Simulation summary

Ti2Mn4Ge3C3 (C2/c, monoclinic) was studied in DFT (r2SCAN), where its Ge 4p orbital occupancy per atom equals 2.9, its centre of gravity of the occupied Ge 4p states with respect to the Fermi energy equals -3.83 eV, its C 2p orbital occupancy per atom equals 3.5 and its centre of gravity of the occupied C 2p states with respect to the Fermi energy equals -4.24 eV.